{"formula": "VCu2AgSe4", "sg": "P-42m", "xc": "DFT (r2SCAN)", "calculated energy band gap [eV]": 0.85}
{"formula": "SiB2CS2", "sg": "P3m1", "xc": "r2SCAN+rVV10", "calculated energy band gap [eV]": 1.30}
{"formula": "ZnBeS2(010)", "sg": "Pmn2_1", "case": "14.5 Å thick layer", "xc": "WC", "calculated energy band gap [eV]": 2.76}
{"formula": "Sc2TaCo3", "sg": "Cmmm", "xc": "DFT (r2SCAN)", "calculated energy band gap [eV]": 0.00}
{"formula": "ZrAg2S3", "sg": "C2/m", "xc": "hybrid DFT (HSE06)", "calculated energy band gap [eV]": 1.70}
{"formula": "InMn2Ti3", "sg": "P3m1", "xc": "DFT (r2SCAN)", "calculated energy band gap [eV]": 0.00}
{"formula": "CsH2Br3", "sg": "C2/c", "xc": "hybrid DFT (HSE06)", "calculated energy band gap [eV]": 5.71}
{"formula": "Hg2CdMgSe4", "sg": "P3m1", "case": "(0001) biaxial strain, ε∥ = -3%, ε⊥ = 0", "xc": "SOGGA", "calculated energy band gap [eV]": 0.00}